MACE-MPA-0+D3(BJ) (machine-learned potential) run on Ga3Al2N5 (space group R3m) finished: volume of the conventional unit cell (hexagonal axes, 30 atoms) = 330.5 Å³
MS-PBEl run on Ca2ScSbO6 (space group Fm-3m) finished: volume of the conventional unit cell (40 atoms) = 522.9 Å³
r²SCAN run on FrPO2N2H4 (space group P43212) finished: volume of the conventional unit cell = 508.0 Å³, number of atoms in the cell = 40, volume per atom = 12.70 Å³
GGA-PBEsol run on In4SeS4 (space group I4/m) finished: volume of the conventional unit cell = 405.4 Å³, number of atoms in the cell = 18, volume per atom = 22.52 Å³
PBE+D3 run on La4FeSb2S10 (space group Pbcm) finished: volume of the conventional unit cell (Z = 4) = 1472 Å³
r²SCANh run on Ca8Ge7SbO24 (space group P-1) finished: volume of the conventional unit cell = 426.4 Å³, number of formula units Z = 1, volume per atom = 10.66 Å³
r²SCAN+rVV10 run on CsRbPtP2 (space group Cmcm) finished: volume of the conventional unit cell = 600.0 Å³, number of atoms in the cell = 20, volume per atom = 30.00 Å³
r²SCAN run on K2Pd3Te4 (space group Fmmm) finished: volume of the conventional unit cell (36 atoms) = 1099 Å³
r²SCAN+rVV10 run on Ba2MgCl6 (space group P-3) finished: volume of the conventional unit cell = 227.2 Å³, number of formula units Z = 1
GGA-PBEsol run on Hf2NS (space group P63/mmc) finished: volume of the conventional unit cell (8 atoms) = 112.1 Å³
SevenNet-l3i5+D3(BJ) (machine-learned potential) run on BaCaBiF (space group P4/nmm) finished: volume of the conventional unit cell (8 atoms) = 251.2 Å³, volume per atom = 31.40 Å³
r²SCAN run on GdSBr (space group P4/nmm) finished: volume of the conventional unit cell = 143.6 Å³, number of formula units Z = 2
LDA run on TiSiO4 (space group I-4m2) finished: volume of the conventional unit cell = 243.8 Å³, number of atoms in the cell = 12
r²SCAN run on La3LuO6 (space group C2/m) finished: volume of the conventional unit cell (40 atoms) = 636.0 Å³
GGA-PBEsol run on Tl4Au4Se2TeS (space group Imm2) finished: volume of the conventional unit cell = 671.6 Å³, number of formula units Z = 2
r²SCAN run on Ni3In2Se2 (space group R-3m) finished: volume of the conventional unit cell (hexagonal axes, Z = 3) = 360.1 Å³
B1WC run on MgCdPbZnSe4 (space group I-4) finished: volume of the conventional unit cell (16 atoms) = 449.0 Å³
GGA-PBE run on Al2PAs (space group P3m1) finished: volume of the conventional unit cell = 177.3 Å³, number of formula units Z = 2
r²SCAN+U run on Tl2VF5 (space group P4/mmm) finished: volume of the conventional unit cell (Z = 1) = 151.6 Å³
optB88-vdW run on LaNiPt4 (space group Cmmm) finished: volume of the conventional unit cell (Z = 2) = 217.7 Å³, volume per atom = 18.14 Å³
PBE+U run on Ni2Sn2O7 (space group Fd-3m) finished: volume of the conventional unit cell (88 atoms) = 948.6 Å³, volume per atom = 10.78 Å³
r²SCAN+D3(BJ) run on Ca4Ag4Te4I3Cl (space group Cm) finished: volume of the conventional unit cell = 1003 Å³, number of formula units Z = 2
r²SCANh run on wurtz-stannite Cu2ZnSiS4 finished: volume of the conventional unit cell = 287.5 Å³, number of formula units Z = 2
PBE+D3(BJ) run on TaMoS3Te (space group P3m1) finished: volume of the conventional unit cell = 117.1 Å³, number of formula units Z = 1